First-principles data

When the CoCr₂O₄(100) (Fd3̄m)/MgO(100) (Fm3̄m) interface is calculated with r2SCAN+rVV10, the work of separation W_sep is 1.27 J m-2, the shortest interatomic distance across the interface is 1.97 Å and the potential step due to the interface dipole is 1.06 eV.